Ti3GeN2 in #194, element: N / r²SCAN, initial state alone / average nitrogen 1s XPS binding energy (initial-state estimate) 397.30 eV / range of initial-state N 1s binding energies across sites 0.00 eV